First-principles data

| compound | space group | case | method | remark | result |
|---|---|---|---|---|---|
| TiRh2Be | Fm-3m | - | DFT (r2SCAN) | - | magnetic moment 0.00 μB per atom |
| P63mc CdS(11-20) on I-42d SiO2(001), fit 2 | - | - | r2SCAN+rVV10 | - | work of separation 1.28 J/m²; shortest distance across 2.10 Å; interface dipole -2.30 eV |
| Ni2CuAl4 | R-3m | - | MACE-MPA-0 (machine-learned potential) | without LO-TO splitting | highest zone-center phonon 306 cm⁻¹ |
| LaAu6In | Pmm2 | - | DFT (r2SCAN) | - | formation energy -0.40 eV per atom |
| Fe2CoNiB4 | Amm2 | - | DFT (PBEsol) | - | magnetic moment 0.15 μB per atom |
| Ga2Al2As3Sb | C2 | -3% biaxial strain in the (001) plane, other dimensions held | GFN1-xTB (tight binding) | - | lowest optical phonon at the zone centre (negative if imaginary) 26.20 cm⁻¹ |
| C15H10Cl4N2O5 | P-1 | - | r2SCAN+rVV10 | - | formation energy -0.36 eV per atom |
| Au3In/Si(111) interface | - | - | r2SCAN with HSE06 band edges | this method failed its lab check | electron barrier 0.78 eV; hole barrier 0.34 eV |